Computed values

r2SCAN with HSE06 band edges run on majindeite (Mg₂Mo₃O₈), Oᵢ defect (remark: further charges may be stable) finished: 300 K emission peak width (FWHM) for capture of a VBM hole by the -1 charge state = 0.44 eV
r2SCAN with HSE06 band edges run on triclinic La₂W₂O₉ in P-1, substitutional vanadium on the W site, 2i position, fractional coordinates 0.34, 0.35, 0.8 finished: emission FWHM at 300 K for electron capture in charge state 0 = 0.73 eV